Compound & Space group & Functional & Shear modulus [GPa] & Young's modulus [GPa] & Poisson ratio & Density [g/cm³] & Hydrostatic bulk modulus [GPa] & Universal anisotropy index \\
\hline
LaAu2In2 & I4/mmm & r2SCAN & 24.6 & 67.5 & 0.37 & 10.5 & 87.4 & 0.31 \\
La2IrAl3 & R-3m & r2SCAN & 50.7 & 129 & 0.27 & 7.36 & 94.4 & 0.12 \\